{"formula": "β-InSe", "sg": "P63/mmc", "xc": "rVV10", "unit cell volume [Å³]": 247.1, "number of atoms in the cell": 8}
{"formula": "AgCuCdGeSe4", "sg": "#82", "xc": "r²SCAN", "unit cell volume [Å³]": 394.6, "number of atoms in the cell": 16}